1. tetragonal Tb4SmMn2Bi in #140: DFT (PBE) volume of the conventional unit cell (32 atoms) 855.0 Å³
2. rhombohedral Y2ScAlN4 in #166: DFT (PBEsol) unit-cell volume (hexagonal axes) 288.2 Å³, number of formula units Z 3, volume per atom 12.01 Å³
3. Pb3TiO4 in Cm: r2SCAN+U+rVV10 unit cell volume (48 atoms) 834.7 Å³
4. orthorhombic Ti2ZnB2 in #65: DFT (r2SCAN) volume of the unit cell 111.2 Å³, number of atoms in the cell 10
5. hexagonal TlHf3S6 in #189: DFT (r2SCAN) cell volume V 503.4 Å³, number of formula units Z 2, volume per atom 25.17 Å³
6. tetragonal Zr2AuAl in #139: DFT (PBEsol) unit cell volume 149.6 Å³, number of atoms in the cell 8
7. rhombohedral AuIrSe2 in #166: vdW-DF-C09 unit cell volume (hexagonal axes, 12 atoms) 267.3 Å³, volume per atom 22.28 Å³
8. orthorhombic Cr3Co13 in #38: PET-OMat-S (machine-learned potential) volume of the conventional unit cell 345.7 Å³, number of formula units Z 2
9. orthorhombic Sc3Hf2Sn3 in #63: DFT (r2SCAN) unit-cell volume 717.1 Å³, number of formula units Z 4
10. TlI-type AgCl: SevenNet-l3i5 (machine-learned potential) cell volume (Z = 4) 175.1 Å³
11. hexagonal HfSiO4 in #187: r2SCAN+D3(BJ)-ATM conventional cell volume 274.3 Å³, number of formula units Z 2
12. orthorhombic Cs6Ag3Ta2SbTe12 in #70: r2SCAN+rVV10 unit cell volume (Z = 8) 7674 Å³, volume per atom 39.97 Å³
13. Sr4AgCu3 in Pmm2: MACE-MPA-0 (machine-learned potential) volume of the conventional unit cell 238.8 Å³, number of formula units Z 1
14. MgTlBiCl6 in P312: DFT (PBEsol) volume of the unit cell (Z = 1) 272.8 Å³
15. InAl3P4 in Pmm2: DFT (PBEsol) conventional cell volume 172.5 Å³, number of atoms in the cell 8
16. tetragonal GeMoCSn in #115: hybrid DFT (HSE06) unit-cell volume (Z = 2) 150.3 Å³, volume per atom 18.78 Å³
17. trigonal CdZn2SeTe2 in #156: PET-OMat-S+D3(BJ) (machine-learned potential) conventional cell volume (Z = 1) 170.4 Å³
18. Sr3LaNi2O8 in Amm2: DFT (r2SCAN) conventional cell volume (28 atoms) 356.7 Å³
19. cubic SnGe7 in #215: GFN1-xTB (tight binding) unit cell volume (8 atoms) 201.4 Å³
20. tetragonal V5MoMn4 in #123: DFT (r2SCAN) volume of the unit cell (10 atoms) 122.0 Å³
21. hexagonal RbSnAs in #186: PET-MAD-S 1.6 (machine-learned potential) volume of the unit cell 200.9 Å³, number of atoms in the cell 6, volume per atom 33.48 Å³
22. orthorhombic Nb4CoAg2 in #65: DFT (PBEsol) volume of the conventional unit cell (14 atoms) 226.4 Å³
23. Cu3Al in Pmmn: DFT (PBEsol) unit cell volume (Z = 2) 95.87 Å³
24. cubic Ti2MoGa in #225: DFT (r2SCAN) unit-cell volume 249.1 Å³, number of atoms in the cell 16